Simulation summary

With r2SCAN, we obtain for Hf$_{2}$C (Fd$\bar{3}$m, cubic) a calculated band gap of 0.0 eV.